First-principles data

HISS predicts that the titanium aluminum nitride Ti2AlN [P63/mmc, No. 194] has a unit cell volume of 102.0 Å³ and a number of formula units Z of 2.
r2SCAN+rVV10 gives Tb2SbSe [Pmmn] a volume of the unit cell of 213.1 Å³, a number of formula units Z of 2 and a volume per atom of 26.64 Å³.
HSE06 gives B3 BeSe a volume of the unit cell (8 atoms) of 136.6 Å³ and a volume per atom of 17.07 Å³.
r2SCAN+rVV10 gives the gallium selenide GaSe [P-6m2, No. 187] a volume of the unit cell of 196.2 Å³ and a number of atoms in the cell of 8.